DFT results

| crystal | space group | method | field gradient Vzz (K) [×10²¹ V/m²] | field gradient's asymmetry (K) | quadrupole coupling size (K) [MHz] | highest NQR line (K) [MHz] |
|---|---|---|---|---|---|---|
| Pu3NpK3S8 | R-3m | r2SCAN+rVV10 | -1.51 | 0.27 | 2.21 | 1.12 |